DFT results

| formula | symmetry | system | theory | bulk modulus [GPa] |
|---|---|---|---|---|
| Ba2SrMg3 | P4/mmm | - | r2SCAN | 18 |
| Na2Si6O13 | C2/c | - | r2SCAN | 50 |
| Mg3ZnSe3Te | Pmm2 | on the lattice of Cd3ZnSe3Te | MACE-MPA-0 (machine-learned potential) | 32 |
| Y4SeS2 | R-3m | - | r2SCAN | 77 |
| C12H14Cl2N2OS | P-1 | - | r2SCAN+rVV10 | 11 |
| SrN (strontium mononitride) | C2/m | - | r2SCAN | 50 |
| SmCrO4 (samarium chromate(V)) | I4122 | - | r2SCAN+U | 133 |
| Cu7Fe10TcO24 | C2/m | - | r2SCAN | 173 |
| Sr2NiRuO6 | Fm-3m | - | r2SCAN+U | 154 |
| alpha-La2W2O9 | - | - | r2SCAN+rVV10 | 117 |
| 1T-Sc2CCl2 | P-3m1 | - | r2SCAN+rVV10 | 49 |
| TbAlGe2O7 | P21/c | - | r2SCAN+rVV10 | 153 |